compound  symmetry  method  L* value  CIE 1976 a* coordinate  CIE b*  CIELAB chroma C*
As3 N1 Sn2 Zn2  C2, no. 5  r²SCAN  67  0.00  3  3